First-principles data

HSE06 run on CdSn2Br6 in R-3m finished: calculated minimum vertical gap between the valence and conduction bands = 2.80 eV, calculated fundamental gap including spin–orbit effects = 2.73 eV, calculated direct band gap with SOC = 2.73 eV